Simulation summary

| compound | space group | case | method | result |
|---|---|---|---|---|
| FeNi4 | Immm | +1.5% biaxial strain in the (100) plane | PET-OMat-S (machine-learned potential) | E_strained − E_unstrained 5.779 meV atom⁻¹; average in-plane stress (tensile positive) 5.511 GPa |
| LN-type zinc metastannate | - | uniaxially strained by +3% along [1-100] | PET-MAD-S 1.6 (machine-learned potential) | E_strained − E_unstrained 7.188 meV atom⁻¹; axial stress under uniaxial loading (tensile positive) 6.769 GPa |
| Cs2RbTlCl4 | I4/mmm | -2% uniaxial strain along [001] | PET-OMAD-S (machine-learned potential) | E_strained − E_unstrained 1.873 meV atom⁻¹; axial stress under uniaxial loading (tensile positive) -0.836 GPa |
| VTi2SiC4 | P3m1 | -1.5% axial strain along [11-20] at fixed cross-section | PET-OMat-S (machine-learned potential) | E_strained − E_unstrained 2.389 meV atom⁻¹; axial stress under uniaxial loading (tensile positive) -4.294 GPa |
| HfAuIn | F-43m | -1% biaxial strain in the (001) plane | MS0 | E_strained − E_unstrained 2.760 meV atom⁻¹; average in-plane stress (tensile positive) -1.986 GPa |
| Cd5STe4 | R3m | uniaxially strained by -1.6% along [1-100] | Stillinger-Weber (force field) | E_strained − E_unstrained 1.547 meV atom⁻¹; axial stress under uniaxial loading (tensile positive) -0.950 GPa |
| famatinite-type In3GaAs4 | - | uniaxially strained by +1.5% along [001] | r²SCAN | E_strained − E_unstrained 1.083 meV atom⁻¹; axial stress under uniaxial loading (tensile positive) 0.892 GPa |
| Hg6S4SeTe | P3m1 | uniaxially strained by -3% along [11-20] | PET-OMat-S (machine-learned potential) | E_strained − E_unstrained 3.122 meV atom⁻¹; axial stress under uniaxial loading (tensile positive) -1.105 GPa |